Calculated properties

| Crystal | Theory | Remark | Minimum thermal conductivity at 300 K (Cahill-Pohl model) [W/(m K)] | High-temperature minimum thermal conductivity (Cahill model) [W/(m K)] | Speed of sound (longitudinal) [km s⁻¹] | Shear-wave velocity VS [km s⁻¹] |
|---|---|---|---|---|---|---|
| amorphous C56H44 (2.308 g/cc) | r2SCAN+rVV10 | a learned potential made the glass; the glass is under strong stress | 2.1 | 5.0 | 12.7 | 7.02 |
| amorphous Si58N33O9 (2.595 g/cc) | r2SCAN+rVV10 | a learned potential made the glass | 1.3 | 1.7 | 8.34 | 4.92 |
| amorphous Sb36Ge22S42 | r2SCAN+rVV10 | a learned potential made the glass; its conductivities tend to be high | 0.36 | 0.36 | 2.83 | 1.57 |
| amorphous 52.6PbO–42.1BaO–5.3Bi2O3 (mol%) | r2SCAN+rVV10 | a learned potential made the glass | 0.33 | 0.34 | 2.38 | 1.28 |
| amorphous 78.8SiO2–21.2Na2O (mol%) | r2SCAN+rVV10 | a learned potential made the glass | 0.93 | 1.0 | 5.06 | 2.98 |
| amorphous 24.8Nb2O5–17Ta2O5–22.7TiO2–35.5TeO2 (mol%) | r2SCAN+rVV10 | a learned potential made the glass | 0.78 | 0.84 | 4.11 | 2.36 |
| amorphous Si46Sn15Te39 | r2SCAN+rVV10 | a learned potential made the glass; its conductivities tend to be high | 0.38 | 0.39 | 3.16 | 1.77 |
| amorphous Al0.83Hf0.17O1.001N0.389 | r2SCAN+rVV10 | a learned potential made the glass | 1.3 | 1.7 | 7.19 | 3.90 |
| amorphous 79ZnO–21SnO2 (mol%) | r2SCAN+rVV10 | a learned potential made the glass | 0.93 | 1.0 | 5.07 | 2.48 |
| amorphous Si53N30H17 at 2.178 g/cm³ | r2SCAN+rVV10 | a learned potential made the glass | 1.2 | 1.5 | 7.56 | 4.50 |
| amorphous Sn73Zn27 oxide | r2SCAN+rVV10 | a learned potential made the glass | 0.99 | 1.1 | 5.35 | 2.76 |
| amorphous 43.5Nb2O5–30.4La2O3–26.1HfO2 (mol%) | r2SCAN+rVV10 | a learned potential made the glass | 0.80 | 0.88 | 4.57 | 2.32 |
| amorphous Sb11Te69Se11S9 | r2SCAN+rVV10 | a learned potential made the glass; its conductivities tend to be high | 0.24 | 0.24 | 2.23 | 1.16 |
| amorphous Sn65In25Ga10 oxide | r2SCAN+rVV10 | a learned potential made the glass | 0.96 | 1.1 | 5.21 | 2.70 |
| amorphous Zr37La36Hf27 oxynitride with 30% N | r2SCAN+rVV10 | a learned potential made the glass | 0.81 | 0.89 | 4.76 | 2.46 |
| Si27.5La13.5O26.6N32.5 glass | r2SCAN+rVV10 | a learned potential made the glass | 1.1 | 1.2 | 6.18 | 3.25 |
| amorphous Ta71Hf17Zr12 oxide | r2SCAN+rVV10 | a learned potential made the glass | 0.80 | 0.86 | 4.21 | 2.26 |
| amorphous Sb59Si8Te28Se5 | r2SCAN+rVV10 | a learned potential made the glass; its conductivities tend to be high | 0.27 | 0.27 | 2.42 | 1.33 |
| amorphous Ge31Si9Te43S17 | r2SCAN+rVV10 | a learned potential made the glass; its conductivities tend to be high | 0.29 | 0.30 | 2.50 | 1.39 |
| amorphous 53.8In2O3–46.2GeO2 (mol%) | r2SCAN+rVV10 | a learned potential made the glass | 0.91 | 1.0 | 4.97 | 2.54 |
| amorphous Sn51Ge29W20 oxide | r2SCAN+rVV10 | a learned potential made the glass | 0.79 | 0.85 | 4.15 | 2.32 |
| amorphous Hf84Ti16 oxide | r2SCAN+rVV10 | a learned potential made the glass | 0.96 | 1.1 | 4.98 | 2.56 |
| amorphous Ge50Sn15Sb5Te30 | r2SCAN+rVV10 | a learned potential made the glass; its conductivities tend to be high | 0.38 | 0.39 | 3.10 | 1.74 |
| amorphous Zr57Ta27Al16 oxide | r2SCAN+rVV10 | a learned potential made the glass | 1.0 | 1.2 | 5.44 | 2.84 |